Computed values

| crystal | space group | functional | result |
|---|---|---|---|
| CdAuCs2Sb | P6_3/mmc, no. 194 | HSE06 | theoretical minimum direct band gap 0.70 eV |
| LaCsF4 | P4mm, no. 99 | HSE06 | theoretical minimum direct band gap 8.18 eV |
| KCu2NbS4 | Ama2 | PBE | theoretical minimum direct band gap 1.78 eV |
| AlTaO4 | I41md | HSE06 | theoretical minimum direct band gap 4.31 eV |
| cadmium germanium nitride | R-3m, no. 166 | HSEsol | theoretical minimum direct band gap 2.41 eV; crystal density 8.35 g/cm3; formation energy with respect to competing phases 401 meV atom⁻¹ |
| Cu2Rb2GeS4 | C222, no. 21 | HSE06 | theoretical minimum direct band gap 1.96 eV |
| Au2LiP | I4_1/amd, no. 141 | HSE06 | theoretical minimum direct band gap 1.74 eV |
| SnThBr6 | P-1, no. 2 | r2SCAN+rVV10 | theoretical minimum direct band gap 3.23 eV |
| Bi4RuI2 | I4/m, no. 87 | HSE06 | theoretical minimum direct band gap 1.11 eV |
| PbSb2Se2S2 | R-3m | HSE06 | theoretical minimum direct band gap 0.44 eV |
| FeSbO3 | Pcca, no. 54 | r2SCAN | theoretical minimum direct band gap 1.93 eV |
| PdRb2S6 | C2/m, no. 12 | HSE06 | theoretical minimum direct band gap 2.03 eV |